With r²SCAN, we obtain for monoclinic HfVTe<sub>4</sub> [P2/m, #10] a magnetic moment of 1.48 μB per formula unit.
With r²SCAN, we obtain for monoclinic MgZn<sub>2</sub>O<sub>3</sub> [Cc, #9] a magnetic moment of 0.00 μB per formula unit.
With r²SCAN+rVV10, we obtain for orthorhombic LiIn<sub>4</sub>P<sub>3</sub>TeS [Imm2, #44] a magnetic moment of 0.00 μB per formula unit.
With HSE, we obtain for tetragonal MnS [P4/nmm, #129] a magnetic moment of 0.00 μB per formula unit.
Calculations on monoclinic FeCl<sub>2</sub> [C2/m, #12] with r²SCAN+U+rVV10 yield a magnetic moment of 0.00 μB per formula unit.
With HSE, we obtain for rhombohedral Fe<sub>3</sub>SO<sub>6</sub> [R3, #146] (remark: another spin order may be lower) a magnetic moment of 4.0 μB per formula unit.
Calculations on rhombohedral AgAsSe<sub>2</sub> [R-3m, #166] with r²SCAN+rVV10 yield a magnetic moment of 0.00 μB per formula unit.
Calculations on hexagonal K<sub>6</sub>TcAs<sub>3</sub>O [P6<sub>3</sub>mc, #186] with r²SCAN yield a magnetic moment of 2.00 μB per formula unit.
With r²SCAN, we obtain for tetragonal Fe<sub>3</sub>B [I-4, #82] a magnetic moment of 7.3 μB per formula unit.
Calculations on monoclinic NaLi<sub>2</sub>La<sub>7</sub>Fe<sub>2</sub>O<sub>16</sub> [Cm, #8] with r²SCAN yield a magnetic moment of 0.00 μB per formula unit.
Calculations on spinel GeNi<sub>2</sub>O<sub>4</sub> with GGA-PBEsol (remark: other calculations of this phase find no net moment) yield a magnetic moment of 4.00 μB per formula unit.
With r²SCAN, we obtain for monoclinic Tm<sub>2</sub>Re<sub>3</sub>Si<sub>4</sub> [P2<sub>1</sub>/c, #14] (remark: 4f moments left out) a magnetic moment of 0.00 μB per formula unit.